Simulation summary

Zr on the Sc site in ScInS₃ (Cmc2₁) was studied in r2SCAN+rVV10 with HSE06 band edges, where its ZPL for capture of a valence-band hole (initial charge state 0) equals 1.96 eV, its Franck–Condon shift for hole capture at charge 0 equals 0.23 eV, its mean phonon energy of the q → q + 1 hole-capture transition with q = 0 equals 35 meV, its Huang–Rhys factor S (lower bound, hole capture, q = 0) equals 6.6, its classical barrier ΔEb for non-radiative hole capture in the 0 charge state equals 3.19 eV and its emission maximum assuming radiative hole capture by a center of charge 0 equals 1.73 eV. Within r2SCAN + spin-orbit coupling, C₄H₄BrN₂O₃Rb (P2₁/c) is found to have a valence-band spin splitting of 0.00 meV, a spin-splitting parameter α of the valence band of 0.00 eV Å, a conduction-band spin splitting of 0.00 meV and a spin-splitting strength α in the conduction band of 0.00 eV Å. Within r2SCAN+rVV10, BiScTe₃ (R3m) (evaluated at temperature T = 300 K) is found to have a median phonon MFP for thermal transport of 35 nm, a thermal-conductivity-weighted median phonon group velocity of 1.5 km s⁻¹ and a median phonon scattering time for heat-carrying modes of 22 ps. Nd2ONCl (P3m1) was studied in r2SCAN, where its electron DOS effective mass equals 0.86 m_0, its conduction band effective density of states Nc at 300 K equals 2e+19 cm⁻³, its energy separation between the two lowest conduction bands equals 1.69 eV, its hole effective mass mp* equals 4.2 m_0, its hole DOS mass mdh equals 16 m_0 and its effective density of states for holes at T = 300 K equals 1.7e+21 cm⁻³. C₈H₈AgN₃O₃ (P1̄) was studied in r2SCAN+rVV10, where its n(Ag 4d) per atom summed over filled states equals 9.9, its VBM-referenced center of mass of the occupied Ag 4d partial DOS equals -1.52 eV, its n(C 2p) per atom summed over filled states equals 2.7, its VBM-referenced center of mass of the occupied C 2p partial DOS equals -5.40 eV, its n(O 2p) per atom summed over filled states equals 4.8 and its VBM-referenced center of mass of the occupied O 2p partial DOS equals -3.76 eV. GaAl₂P₃ (C222₁) was studied in PBEsol, where its calculated band-gap energy equals 1.46 eV. AgCoRhF6 (P312) was studied in r2SCAN+U and HSE06, where its ε∞ equals 2.66, its ε_ionic equals 2.69, its n equals 1.63, its birefringence equals 0.080, its R (below Eg) equals 0.058 and its electronic polarizability equals 10.8 Å³ per formula unit. Sr₆Cr₂RuO₁₂ (P1̄) was studied in r2SCAN+U, where its magnetisation μ0M equals 0.084 T. Within r2SCAN, Zn4SSe3 (Cm) (-1.5% biaxial strain in the (001) plane) is found to have a static dielectric constant ε0 of 9.1. Within r2SCAN+rVV10 shifted to the HSE06 gap, trigallium heptachloride (Pna2₁) is found to have a long-wavelength refractive index of 1.82, an ε∞ of 3.32, an index of refraction n for 589 nm light of 1.86, a long-wavelength birefringence of 0.005, a birefringence value (Δn) at λ = 589 nm of 0.005 and an Abbe number Vd of 30. Within r2SCAN, Ca₃SSe₂ (P3̄m1) (under 0.5 GPa) is found to have a calculated band-gap energy of 2.51 eV. TiGe (Pnma) was studied in the RPA on formation and cohesion (on r2SCAN's orbitals), where its RPA cohesive energy equals 4.82 eV/atom. Rb₄Sm₃BiS₈ (R3̄m) was studied in r2SCAN+rVV10 shifted to the HSE06 gap, where its n⊥c (λ = 589 nm) equals 2.46 and its index of refraction for c-polarized light (589 nm) equals 2.28. LaYRu₄ (F4̄3m) was studied in SevenNet-0 (machine-learned potential), where its minimum optical phonon frequency ω_min at the Γ point (imaginary modes negative) equals -81.37 cm-1. Ni₂AgSb (Fm3̄m) was studied in LDA, where its DOS near EF (about ±0.2 eV) equals 0.519 states/eV per atom and its mean carrier speed at the Fermi energy equals 6.127 10⁵ m/s. Sr2Au3Al (Pmm2) was studied in r2SCAN, where its real part of the dielectric constant at a wavelength of 633 nm equals -6.2 and its imaginary part of the relative permittivity at 633 nm equals 6.7.